## Mo$_{3}$Nb (space group Immm, orthorhombic)
HSE03 results
unit cell volume (Z = 4): 255.0 Å³
volume per atom: 15.94 Å³

## AgCl$_{8}$Mn$_{3}$ (space group C2/m, monoclinic)
r²SCAN+rVV10 results
unit-cell volume (24 atoms): 543.1 Å³
volume per atom: 22.63 Å³

## Na4SnSe4 (space group P-421c)
DFT (PBE) results
cell volume V (Z = 2): 504.7 Å³

## Rb2WBr6 (space group Fm-3m)
PET-MAD-S 1.6 (machine-learned potential) results
volume of the conventional unit cell (36 atoms): 1146 Å³